Computed values

r²SCAN run on cubic antimony sulfide iodide (SbSI) (space group F-43m) finished: volume of the conventional unit cell (48 atoms) = 1727 Å³
r²SCAN run on monoclinic ZnAgNa2F6 (space group P2_1/c) finished: unit-cell volume (Z = 2) = 254.8 Å³